Computed values

At the N12 level, Co3FeY2 (space group R-3m) shows a density of states within about 0.2 eV of the Fermi level of 1.114 states/eV per atom, a spin polarisation near the Fermi level of -22.16 % and a largest spin moment on one atom of 2.025 μB.